[DFT (r2SCAN)] alpha-Ga4GeO8 (C2/m): thermal expansion at 300 K (a) = 5.2 ppm/K, thermal expansion at 300 K (b) = 4.8 ppm/K, thermal expansion at 300 K (c) = 5.2 ppm/K
[DFT (r2SCAN)] stannite Cu2HgSnSe4 (I-42m): thermal expansion at 300 K (a) = 10.8 ppm/K, thermal expansion at 300 K (b) = 10.8 ppm/K, thermal expansion at 300 K (c) = 7.4 ppm/K
[r2SCAN+U] NiSnF6 (R-3): thermal expansion at 300 K (a) = 35.0 ppm/K, thermal expansion at 300 K (b) = 35.0 ppm/K, thermal expansion at 300 K (c) = 0.5 ppm/K
[DFT (r2SCAN)] Mo3B2 (P4/mbm): thermal expansion at 300 K (a) = 5.9 ppm/K, thermal expansion at 300 K (b) = 5.9 ppm/K, thermal expansion at 300 K (c) = 6.3 ppm/K